{"formula": "Cs2Am(AsO4)2", "sg": "I4_1/amd", "xc": "r²SCAN", "width of the fully spin-polarized energy window below the VBM [eV]": 0.32, "conduction band edge splitting ΔEc between spin channels [eV]": 2.11}
{"formula": "CdInPuCl6", "sg": "P-31c", "xc": "r2SCAN+U", "width of the fully spin-polarized energy window below the VBM [eV]": 0.29, "conduction band edge splitting ΔEc between spin channels [eV]": 1.25}
{"formula": "Cs3Ho3NpS8", "sg": "R-3m", "xc": "r2SCAN+rVV10", "width of the fully spin-polarized energy window below the VBM [eV]": 0.60, "conduction band edge splitting ΔEc between spin channels [eV]": 0.73}